Within r2SCAN+U+rVV10, NaLi2MnBr6 [P1] is found to have an E_hull of 64 meV atom⁻¹ and a mass per unit volume of 3.83 g/cm³.
Within r²SCAN, alpha-AgSbS2 [C2/c, No. 15] is found to have a shortest Ag–S bond length of 2.39 Å and a shortest Sb–S bond length of 2.45 Å.
Within learned potential, on a structure that it relaxed and DFT didn't, a Ni5Mn(131) slab [Cmmm, No. 65] (slab: large) is found to have a machine-learning force field (MLFF) adsorption energy ΔE_ads of H at a geometry relaxed only with the MLFF of -0.61 eV, a machine-learning force field (MLFF) adsorption energy ΔE_ads of N at a geometry relaxed only with the MLFF of -0.07 eV and a MLIP-predicted adsorption energy difference (H minus N) at the MLIP-optimized geometry without DFT reoptimization of -0.544 eV.
CdS(100) (F-43m) on an AlInAs2(001) (P-4m2) [zincblende (100)] substrate, lattice match 4 was studied in HSE (remark: not checked against measurements), where its valence-band edge of CdS above that of AlInAs2 equals -1.06 eV and its conduction-band edge of CdS above that of AlInAs2 equals -0.37 eV.
Within r2SCAN+U ΔSCF, scaled to measurement, Na3GdI3Br3 [R3] is found to have an estimated lowest 4f→5d absorption energy of Ce³⁺ of 3.31 eV.
Within r2SCAN with HSE06 band edges, Sn on Bi's site in Bi4Ta2O11 [P-1] (site 2i at 0.07 0.05 0.32) is found to have a (-1/+1) CTL above the VBM of 1.69 eV and a (-1/+1) CTL below the CBM of 2.37 eV.
In4Ni2Lu5 [Pbam, No. 55] was studied in r²SCAN, where its average volume of lutetium atoms by Bader partitioning equals 16.5 Å^3, its average volume of nickel atoms by Bader partitioning equals 20.6 Å^3 and its average volume of indium atoms by Bader partitioning equals 29.0 Å^3.
Al2BaSe2S2 [Cccm, No. 66] (at a temperature of 300 K) was studied in r2SCAN+rVV10, where its κL along a in a single 100 nm grain equals 2.9 W/m-K, its intragranular κ_lat along the b axis (grain size 100 nm) equals 1.7 W/m-K and its κL ∥ c (within one 100 nm grain) equals 1.1 W/m-K.
Within r2SCAN+rVV10, CdCs2Br2F2 [I4/mmm, No. 139] is found to have a n(Cs 5p) per atom summed over filled states of 6.0, a centroid of the occupied Cs 5p PDOS (E_VBM = 0) of -5.70 eV, a n(Cd 4d) per atom summed over filled states of 10, a centroid of the occupied Cd 4d PDOS (E_VBM = 0) of -6.36 eV, a n(Br 4p) per atom summed over filled states of 5.7 and a centroid of the occupied Br 4p PDOS (E_VBM = 0) of -0.58 eV.
ZnPtMg [Pm, No. 6] was studied in GGA-PBEsol, where its volume per atom equals 15.1 Å3/atom.
Within r²SCAN, a configurationally random alloy of Ba2YRu0.25Ir0.75O6 [Fm-3m, No. 225] is found to have a ΔEf of -2.66 eV atom⁻¹.
Within r2SCAN+rVV10, BiAcAs2 [Pm, No. 6] is found to have a shortest Bi–As bond length of 2.80 Å and a shortest Ac–As bond length of 3.12 Å.
Within r2SCAN+rVV10, AgKSiAs2 [Cmme, No. 67] is found to have an average volume of potassium atoms by Bader partitioning of 24.2 Å^3, an average volume of silver atoms by Bader partitioning of 26.9 Å^3, an average volume of silicon atoms by Bader partitioning of 13.4 Å^3 and an average volume of arsenic atoms by Bader partitioning of 34.7 Å^3.
Yb2Au3In5 [Cmc21] was studied in r²SCAN, where its shortest Au–In bond length equals 2.76 Å and its shortest Yb–Au bond length equals 3.03 Å.
a Sn5Li2(100) slab [P4/mbm, No. 127] (top layer Sn, then Sn and Li) was studied in r²SCAN, where its WF equals 4.25 eV.
a Ti2Sr2As2OF2(101) slab [I4/mmm, No. 139] (top layer As, then Ti) was studied in r²SCAN, where its WF equals 4.37 eV.